| crystal | symmetry | case | method | result |
|---|---|---|---|---|
| Bi14Mo5O36 | C2 | interstitial Ag | the study of a defect (r2SCAN, against HSE06's band edges) | ΔEf of the defect at midgap under optimal growth conditions for its formation 1.31 eV; midgap interstitial formation energy E_form relative to the elemental phase 1.31 eV |
| terbium copper sulfide TbCuS2 | P21/c, #14 | H_i | the study of a defect (r2SCAN+rVV10, against HSE06's band edges) | ΔEf of the defect at midgap under optimal growth conditions for its formation 1.81 eV; formation energy of interstitial H⁺ with the Fermi level at the valence band maximum 0.72 eV |
| Cd2SnSiP4 | I-4 | Ge on P's site | the study of a defect (r2SCAN, against HSE06's band edges) | ΔEf of the defect at midgap under optimal growth conditions for its formation 1.02 eV |
| Ba6Ge2O | P21/c, #14 | Cd_i | the study of a defect (r2SCAN, against HSE06's band edges) | ΔEf of the defect at midgap under optimal growth conditions for its formation 1.26 eV; midgap interstitial formation energy E_form relative to the elemental phase 0.48 eV |